Simulation summary

crystal, space group, case, functional, remark, result
ScNi on top of SiGe(100), -, -, r2SCAN meta-GGA, -, interfacial energy -0.54 J/m2
Hf₄InN₃, P6₃/mmc, -, r2SCAN meta-GGA, -, Vzz at the In nucleus -21.3 ×10²¹ V/m²; EFG asymmetry (In) 0.00; In quadrupolar coupling magnitude 398 MHz; max. NQR freq. (In) 66.3 MHz
GeNiP₃(010) surface, Cc, thickness t = 21.1 Å, r2SCAN meta-GGA, -, γ_surf 0.80 J/m2
C₄Ge₃Si₅Sn₂, R3m, -, r2SCAN+rVV10, -, electronic DOS in a window of about ±0.4 eV centered on the Fermi energy 0.170 states/eV per atom
Co₂H₆HfTa, Amm2, -, r2SCAN meta-GGA, -, maximum ρλ over the transport axes 45.6 ×10⁻¹⁶ Ω m²
Ge₂Tc₄Zr(110) surface, P4₂/mnm, -, r2SCAN meta-GGA, -, non-dissociative N₂ adsorption energy with the r2SCAN functional -1.07 eV
O₄RhScZn, Imma, -, r2SCAN meta-GGA, -, average volume per atom 11.3 Å^3/atom
IrNiZr, P6₃/mmc, -, r2SCAN meta-GGA, "metallic, and in good metals electrons carry most of the heat", B/G ratio 3.12; longitudinal acoustic velocity 5.00 km s⁻¹; shear wave velocity 2.37 km s⁻¹; average speed of sound 2.66 km s⁻¹; ΘD 322 K; glass limit of κ_lat 0.89 W/mK
gallium nitride–a-La₀.₇Ta₀.₃O₁.₈ interface, -, -, r2SCAN with hybrid band edges, a learned potential made the glass; this method failed a lab check: barrier for electrons, "conduction band offset (CBO, La₀.₇Ta₀.₃O₁.₈ minus GaN) 2.146 eV"
Al₄CuNiRh₆, I4/mmm, -0.75% biaxial strain parallel to (100), PBEsol+DMFT, -, maximum long-time d-shell magnetic moment in the paramagnetic phase 0.775 μ_B; maximum instantaneous local moment of a d shell 1.150 μ_B
Au₂PSbSr₂, P6̄m2, -, HSE06 hybrid DFT, -, theoretical Eg 0.00 eV
BMgN₂Na, I4̄m2, -, DFT (PBEsol), -, "lowest Γ-point phonon frequency excluding acoustic modes (imaginary reported as negative) 166.7 1/cm; mean electronic dielectric constant ε∞ 3.100; n_avg (long-wavelength limit, mean over directions) 1.761; birefringence Δn (ne − no) 0.229"